Simulation summary

Task: estimate the LDA result for alpha-cristobalite SiO2 (space group P41212).
Answer: ΔE (vs. P3121 phase) 11.76 meV atom⁻¹